Calculated properties

Formula & Space group & Method & Result \\
\hline
tetragonal Ga₂Ti₂W & P4/mbm & r2SCAN meta-GGA & hull distance 77 meV atom⁻¹; cohesive energy of the solid 4.95 eV per atom; total density of states (TDOS) at EF 0.56 per eV per atom; unrenormalised electronic heat capacity coefficient 6.65 mJ/(mol K²); ρ 8.95 g/cc; ΔHf (incl. SOC) -0.339 eV per atom \\
monoclinic ordered YNiGa₀.₅Al₀.₅ & Pm & r2SCAN meta-GGA & hull distance 20 meV atom⁻¹; cohesive energy of the solid 4.61 eV per atom; total density of states (TDOS) at EF 0.77 per eV per atom; unrenormalised electronic heat capacity coefficient 5.43 mJ/(mol K²); ρ 6.08 g/cc \\
B2 AgSc & Pm3̄m & r2SCAN meta-GGA & hull distance 0.0 meV atom⁻¹; cohesive energy of the solid 3.71 eV per atom; total density of states (TDOS) at EF 0.68 per eV per atom; unrenormalised electronic heat capacity coefficient 3.22 mJ/(mol K²); ρ 6.37 g/cc \\
VMnSi4 & C2/m & r2SCAN meta-GGA & hull distance 39 meV atom⁻¹; cohesive energy of the solid 4.74 eV per atom; total density of states (TDOS) at EF 0.31 per eV per atom; unrenormalised electronic heat capacity coefficient 4.38 mJ/(mol K²); ρ 5.06 g/cc \\